rhombohedral Ce2Rh3Be [R-3m]; r2SCAN; energy above hull 0.0 meV/atom; cohesive energy 5.44 eV/atom; states at Fermi level 0.76 per eV per atom; unenhanced Sommerfeld coefficient 10.74 mJ/(mol K²); density 9.79 g/cm³
tetragonal SrMo2Ge2C [P4/mmm]; r2SCAN; energy above hull 74 meV/atom; cohesive energy 5.02 eV/atom; states at Fermi level 0.43 per eV per atom; unenhanced Sommerfeld coefficient 6.06 mJ/(mol K²); density 7.01 g/cm³
monoclinic La2Y3Pt2 [C2/m]; r2SCAN; energy above hull 27 meV/atom; cohesive energy 5.33 eV/atom; states at Fermi level 0.89 per eV per atom; unenhanced Sommerfeld coefficient 14.70 mJ/(mol K²); density 7.71 g/cm³; formation energy with spin-orbit coupling -0.806 eV/atom
trigonal Hf3IrZn2 [P-3m1]; r2SCAN; energy above hull 86 meV/atom; cohesive energy 5.32 eV/atom; states at Fermi level 0.59 per eV per atom; unenhanced Sommerfeld coefficient 8.40 mJ/(mol K²); density 13.52 g/cm³; formation energy with spin-orbit coupling -0.472 eV/atom
tetragonal ZrFeBC [P4/nmm]; r2SCAN; energy above hull 90 meV/atom; cohesive energy 6.62 eV/atom; states at Fermi level 0.23 per eV per atom; unenhanced Sommerfeld coefficient 2.20 mJ/(mol K²); density 6.51 g/cm³
orthorhombic La2HfO5 [Pnma]; r2SCAN; isochoric heat capacity (50 K) 36.0 J/(mol K); isochoric heat capacity (100 K) 80.8 J/(mol K); isochoric heat capacity (200 K) 138.4 J/(mol K); isochoric heat capacity (298 K) 164.8 J/(mol K); isochoric heat capacity (600 K) 189.6 J/(mol K); isochoric heat capacity (1000 K) 196.0 J/(mol K)
RhCo [I41/amd], (100) surface, 5.4 Å film; PBEsol+DMFT; electronic heat capacity coefficient γ 30.48 mJ/(mol K²)
monoclinic Ta2RhTe6 [C2/m]; r2SCAN+rVV10; energy above hull 66 meV/atom; cohesive energy 4.56 eV/atom; states at Fermi level 0.43 per eV per atom; unenhanced Sommerfeld coefficient 9.18 mJ/(mol K²); density 8.58 g/cm³; formation energy with spin-orbit coupling -0.393 eV/atom
tetragonal TiNb2Sn [P4/mmm]; r2SCAN; energy above hull 48 meV/atom; cohesive energy 5.45 eV/atom; states at Fermi level 0.68 per eV per atom; unenhanced Sommerfeld coefficient 6.40 mJ/(mol K²); density 7.99 g/cm³; formation energy with spin-orbit coupling -0.245 eV/atom
monoclinic RhInO4 [P2_1/c]; PBEsol+DMFT; electronic heat capacity coefficient γ 15.630 mJ/(mol K²)
monoclinic KAlF4 [P2_1/m]; r2SCAN; isochoric heat capacity (50 K) 21.6 J/(mol K); isochoric heat capacity (100 K) 55.2 J/(mol K); isochoric heat capacity (200 K) 99.6 J/(mol K); isochoric heat capacity (298 K) 120.6 J/(mol K); isochoric heat capacity (600 K) 141.0 J/(mol K); isochoric heat capacity (1000 K) 146.4 J/(mol K)
monoclinic GeS [P2_1/m]; r2SCAN+rVV10; isochoric heat capacity (50 K) 14.0 J/(mol K); isochoric heat capacity (100 K) 29.2 J/(mol K); isochoric heat capacity (200 K) 42.4 J/(mol K); isochoric heat capacity (298 K) 46.2 J/(mol K); isochoric heat capacity (600 K) 49.0 J/(mol K); isochoric heat capacity (1000 K) 49.6 J/(mol K); vs measured: GeS (Pnma): heat capacity = 11.42 cal/(mol K) (298 K)
tetragonal Sc4Ir3Pt [P4/mmm]; r2SCAN; energy above hull 9 meV/atom; cohesive energy 6.56 eV/atom; states at Fermi level 0.31 per eV per atom; unenhanced Sommerfeld coefficient 5.92 mJ/(mol K²); density 11.72 g/cm³; formation energy with spin-orbit coupling -1.140 eV/atom
B2 CoGa, uniaxial strain ε = +1.2% along [001]; PBEsol+DMFT; electronic heat capacity coefficient γ 4.468 mJ/(mol K²)
Eu2TiO5 [Pnma]; r2SCAN; isochoric heat capacity (50 K) 25.6 J/(mol K); isochoric heat capacity (100 K) 68.8 J/(mol K); isochoric heat capacity (200 K) 128.8 J/(mol K); isochoric heat capacity (298 K) 158.4 J/(mol K); isochoric heat capacity (600 K) 187.2 J/(mol K); isochoric heat capacity (1000 K) 194.4 J/(mol K)
orthorhombic CaHf2TiN4 [Imma]; r2SCAN; energy above hull 102 meV/atom; cohesive energy 6.61 eV/atom; states at Fermi level 0.29 per eV per atom; unenhanced Sommerfeld coefficient 5.44 mJ/(mol K²); density 8.90 g/cm³; formation energy with spin-orbit coupling -1.777 eV/atom